With DD-RSH-CAM, we obtain for Li on Mg's site in MgCd7O8 (P3m1) a transition level above valence band (+1/0) of 0.91 eV, a transition level below conduction band (+1/0) of 1.30 eV, a transition level above valence band (0/-1) of 1.18 eV and a transition level below conduction band (0/-1) of 1.03 eV.
Calculations on Sr on Zr's site next to Sr on Zr's site in monoclinic ZrO2 (P21/c) with PBE0 (remark: the host may rearrange around Sr_Zr–Sr_Zr(-2)) yield a transition level above valence band (-2/-4) of 2.46 eV.
With hybrid DFT (HSE06), we obtain for substitutional F on the O site in N2 O6 Sr1 (Pa-3) a transition level above valence band (+1/0) of 2.12 eV, a transition level below conduction band (+1/0) of 3.76 eV, a transition level above valence band (0/-1) of 2.69 eV and a transition level below conduction band (0/-1) of 3.19 eV.
Calculations on La on Ba's site in BaV2TeO8 (P21/c) with r2SCAN with HSE06 band edges (remark: further charges may be stable) yield a transition level above valence band (+1/0) of 2.54 eV and a transition level below conduction band (+1/0) of 1.34 eV.
With hybrid DFT (HSE06), we obtain for interstitial Si in ZrSi2O6 (C2/c) a transition level above valence band (0/-1) of 5.45 eV, a transition level below conduction band (0/-1) of 1.33 eV, a transition level above valence band (-1/-2) of 5.75 eV and a transition level below conduction band (-1/-2) of 1.04 eV.
With DD-RSH-CAM, we obtain for K on Ba's site in Na2Ba2UO2S4 (P-1) (remark: further charges may be stable) a transition level above valence band (0/-1) of 0.92 eV and a transition level below conduction band (0/-1) of 2.74 eV.
With hybrid DFT (HSE06), we obtain for substitutional C on the O site in Ba1 Mg1 O7 Te2 (Ama2) (on the 4b lattice site at 0.25, 0.49, 0.96) a transition level above valence band (+4/+2) of 1.75 eV, a transition level below conduction band (+4/+2) of 2.07 eV, a transition level above valence band (+2/0) of 2.18 eV and a transition level below conduction band (+2/0) of 1.63 eV.
Calculations on substitutional F on the O site in double perovskite Ba<sub>2</sub>InNbO<sub>6</sub> with r2SCAN with HSE06 band edges (remark: further charges may be stable) yield a transition level above valence band (+1/0) of 4.16 eV.
Calculations on substitutional N on the O site next to substitutional N on the O site in baddeleyite-type HfO<sub>2</sub> with DFT (r2SCAN) (remark: N_O–N_O(+6) may not be converged) yield a transition level above valence band (+6/+4) of -0.53 eV.
Calculations on In vacancy in InAl2P3 (Cc) with hybrid DFT (HSE06) (remark: further charges may be stable) yield a transition level above valence band (+1/-2) of 1.35 eV, a transition level below conduction band (+1/-2) of 0.97 eV, a transition level above valence band (-2/-3) of 1.59 eV and a transition level below conduction band (-2/-3) of 0.73 eV.
Calculations on interstitial Si in Cu2SiSe3 (Cc) with hybrid DFT (HSE06) yield a transition level above valence band (+2/0) of 0.39 eV, a transition level below conduction band (+2/0) of 1.01 eV, a transition level above valence band (0/-1) of 1.09 eV, a transition level below conduction band (0/-1) of 0.31 eV, a transition level above valence band (-1/-2) of 1.35 eV and a transition level below conduction band (-1/-2) of 0.05 eV.
Calculations on substitutional O on the As site in monoclinic ZnAs<sub>2</sub> (Wyckoff 4e, x = 0.07, y = 0.74, z = 0.89) with r2SCAN with HSE06 band edges yield a transition level above valence band (+1/0) of 0.04 eV, a transition level below conduction band (+1/0) of 0.88 eV, a transition level above valence band (0/-1) of 0.35 eV and a transition level below conduction band (0/-1) of 0.56 eV.